Simulation summary

When Pd8SbAs2 (C2/m) is calculated with r2SCAN, the states at the Fermi level per eV per atom of its element (Pd 4d) is 0.26, the states at the Fermi level per eV per atom of its element (Sb 5s) is 0.065, the states at the Fermi level per eV per atom of its element (Sb 5p) is 0.49, the states at the Fermi level per eV per atom of its element (As 4s) is 0.062 and the states at the Fermi level per eV per atom of its element (As 4p) is 0.37.
When Sc5Pt2Te2 (Cmce) is calculated with r2SCAN, the states at the Fermi level per eV per atom of its element (Sc 3d) is 0.81, the states at the Fermi level per eV per atom of its element (Pt 5d) is 0.098, the states at the Fermi level per eV per atom of its element (Te 5s) is 0.011 and the states at the Fermi level per eV per atom of its element (Te 5p) is 0.10.